Computed values

| crystal | symmetry | method | cell volume [Å³] | number of formula units Z | volume per atom [Å³] |
|---|---|---|---|---|---|
| YGeRuO$_6$ | P312, no. 149 | r2SCAN+rVV10 | 105.8 | 1 | 11.76 |